Computed values

Formula & Space group & Method & Result & expt. \\
\hline
LaYO$_{2}$Br$_{2}$ & P4mm & r2SCAN+rVV10 shifted to the HSE06 gap & refractive index at 589 nm (E ⊥ c) 2.07; n (E ∥ c, λ = 589 nm) 2.00 & - \\
Ba$_{3}$NpO$_{6}$ & C2/m & r2SCAN shifted to the HSE06 gap & n$_{b}$(589 nm) 1.97; 589 nm refractive index along an indicatrix axis inclined at 5° to a 1.98; refractive index at 589 nm approximately along c* 2.00 & - \\
Rb2TlZrOF5 & I4mm & r2SCAN shifted to the HSE06 gap & refractive index at 589 nm (E ⊥ c) 1.60; n (E ∥ c, λ = 589 nm) 1.72 & - \\
C$_{9}$H$_{16}$O$_{4}$ & C2/c & r2SCAN+rVV10 shifted to the HSE06 gap & n (λ = 589 nm, E at 34° to c) 1.57; 589 nm refractive index along an indicatrix axis inclined at 11° to a 1.61; n$_{b}$(589 nm) 1.63 & - \\
K$_{3}$ScPu$_{2}$O$_{9}$ & P$\bar{3}$m1 & r2SCAN shifted to the HSE06 gap & refractive index at 589 nm (E ⊥ c) 2.36; n (E ∥ c, λ = 589 nm) 2.38 & - \\
tugtupite (Na$_{4}$BeAlSi$_{4}$O$_{12}$Cl) & - & r2SCAN shifted to the HSE06 gap & refractive index at 589 nm (E ⊥ c) 1.50; n (E ∥ c, λ = 589 nm) 1.51 & refractive index = 1.496 (tugtupite, at 589 nm, in the basal plane), refractive index = 1.502 (tugtupite, at 589 nm, along c) \\
Cr$_{2}$NiB$_{2}$ & Immm & r2SCAN shifted to the HSE06 gap & refractive index along the a axis at 589 nm 6.18; n$_{b}$(589 nm) 7.77; n (E ∥ c, λ = 589 nm) 5.57 & - \\
LiMgRhF6 & P42nm & r2SCAN shifted to the HSE06 gap & refractive index at 589 nm (E ⊥ c) 1.57; n (E ∥ c, λ = 589 nm) 1.62 & - \\
C$_{10}$H$_{11}$CrNO$_{2}$ & P2$_{1}$/m & r2SCAN+rVV10 shifted to the HSE06 gap & n$_{b}$(589 nm) 1.84; 589 nm refractive index along an indicatrix axis inclined at 21° to a 1.86; n (λ = 589 nm, E at 27° to c) 1.99 & - \\
C$_{12}$H$_{15}$N$_{5}$O$_{8}$ & P$\bar{1}$ & r2SCAN+rVV10 shifted to the HSE06 gap & 589 nm refractive index along an indicatrix axis inclined at 40° to a 1.49; n (λ = 589 nm, E at 36° to c) 1.78; 589 nm refractive index along an indicatrix axis inclined at 40° to b 2.00 & - \\
CoP$_{2}$O$_{6}$ & C2/c & r2SCAN+U shifted to the HSE06 gap & refractive index (589 nm, nearly ⊥ bc plane) 1.64; n$_{b}$(589 nm) 1.65; n (λ = 589 nm, E at 9° to c) 1.66 & - \\
ZnTiF$_{6}$·6H$_{2}$O & R$\bar{3}$ & r2SCAN+rVV10 shifted to the HSE06 gap & refractive index at 589 nm (E ⊥ c) 1.46; n (E ∥ c, λ = 589 nm) 1.48 & - \\
Mg$_{3}$P$_{2}$ & P4$_{2}$/nmc & r2SCAN shifted to the HSE06 gap & refractive index at 589 nm (E ⊥ c) 2.78; n (E ∥ c, λ = 589 nm) 2.76 & - \\
CsRb$_{2}$VSe$_{4}$ & I$\bar{4}$2m & r2SCAN+rVV10 shifted to the HSE06 gap & refractive index at 589 nm (E ⊥ c) 2.55; n (E ∥ c, λ = 589 nm) 2.71 & - \\
C$_{14}$H$_{10}$BrN$_{3}$O$_{3}$ & P1 & r2SCAN+rVV10 shifted to the HSE06 gap & n (λ = 589 nm, E at 48° to c) 1.53; 589 nm refractive index along an indicatrix axis inclined at 36° to a 2.03; 589 nm refractive index along an indicatrix axis inclined at 41° to b 2.35 & - \\
Na$_{3}$BiHg$_{2}$O$_{6}$ & C2/m & r2SCAN shifted to the HSE06 gap & n (λ = 589 nm, E at 11° to c) 2.20; 589 nm refractive index along an indicatrix axis inclined at 11° to a 2.30; n$_{b}$(589 nm) 2.34 & - \\